First-principles data

Task: estimate the SevenNet-l3i5 (machine-learned potential) result for LiMgTlF4 [I4mm] (remark: without LO-TO splitting).
Answer: top zone-centre optical mode 512 1/cm

Q: What does PBEsol give for Fe3As2O8 [P-1] (remark: without LO-TO splitting)?
A: The top zone-centre optical mode is 764 1/cm.

Q: What does HSE06 give for Pb4Cd2Se5Te [P-3m1] (ε_biax = +1.5% in the (0001) plane) (remark: without LO-TO splitting)?
A: The top zone-centre optical mode is 151 1/cm.

Task: estimate the GAM result for AgCuAl2 [Pmmm] (remark: without LO-TO splitting).
Answer: top zone-centre optical mode 289 1/cm

Task: estimate the PBEsol result for Sc5FeS6 [P-31m] (remark: not the ground state; without LO-TO splitting).
Answer: top zone-centre optical mode 338 1/cm

Task: estimate the r2SCAN result for Ca2ZnP2 [Cmc21] (remark: without LO-TO splitting).
Answer: top zone-centre optical mode 302 1/cm

Q: What does BEEF-vdW give for WTiS2Se2 [P-6m2] (remark: without LO-TO splitting)?
A: The top zone-centre optical mode is 398 1/cm.

Task: estimate the r²SCAN+D3(BJ) result for HgBr2 [Cmc21] (at 1.5 GPa) (remark: doubtful; without LO-TO splitting).
Answer: top zone-centre optical mode 221 1/cm

Q: What does Stillinger-Weber (force field) give for Zn6SSeTe4 [P3m1] (remark: without LO-TO splitting)?
A: The top zone-centre optical mode is 404 1/cm.

Q: What does r2SCAN give for Ca2MgAsClI2 [Pm] (remark: without LO-TO splitting)?
A: The top zone-centre optical mode is 337 1/cm.

Task: estimate the r2SCAN result for InAl2B2N5 [Imm2] (uniaxially strained by +1.5% along [001]) (remark: without LO-TO splitting).
Answer: top zone-centre optical mode 941 1/cm

Task: estimate the PBEsol result for LaYV2O8 [I-4m2] (at 6 GPa) (remark: without LO-TO splitting).
Answer: top zone-centre optical mode 927 1/cm

Q: What does r²SCAN+rVV10 give for Sr4Bi2O [I4mm] (remark: without LO-TO splitting)?
A: The top zone-centre optical mode is 287 1/cm.

Q: What does MACE-MPA-0 (machine-learned potential) give for SrAg2Te2 [C2/c] (remark: without LO-TO splitting)?
A: The top zone-centre optical mode is 166 1/cm.

Task: estimate the PBEsol result for Sr2CN2BrI [Cm] (remark: without LO-TO splitting).
Answer: top zone-centre optical mode 2009 1/cm

Task: estimate the PBEsol result for Cd4Cu4As3P [I4mm] (on the lattice of Mg4Cu4As3P) (remark: without LO-TO splitting).
Answer: top zone-centre optical mode 288 1/cm

Q: What does PET-OMAD-S (machine-learned potential) give for BaPtTe [P63/mmc] (remark: without LO-TO splitting)?
A: The top zone-centre optical mode is 153 1/cm.

Task: estimate the SevenNet-0 (machine-learned potential) result for Zr2Pt2GeSi [R3m] (remark: without LO-TO splitting).
Answer: top zone-centre optical mode 241 1/cm

Task: estimate the r2SCAN result for InWN3 [R3c] (remark: without LO-TO splitting).
Answer: top zone-centre optical mode 947 1/cm

Q: What does r2SCAN give for Hf3GeC [Cmcm] (remark: without LO-TO splitting)?
A: The top zone-centre optical mode is 628 1/cm.

Q: What does r2SCAN give for Ba8CaB6N12 [Pm-3m] (remark: has imaginary modes; without LO-TO splitting)?
A: The top zone-centre optical mode is 1726 1/cm.

Task: estimate the r2SCAN result for CuScAs2O7 [C2] (remark: without LO-TO splitting).
Answer: top zone-centre optical mode 930 1/cm

Q: What does HSE06 give for Ni2CuZn [C2/m] (remark: doubtful; without LO-TO splitting)?
A: The top zone-centre optical mode is 268 1/cm.

Task: estimate the PET-OMat-S (machine-learned potential) result for Zr6PdSe2 [P-62m] (remark: without LO-TO splitting).
Answer: top zone-centre optical mode 216 1/cm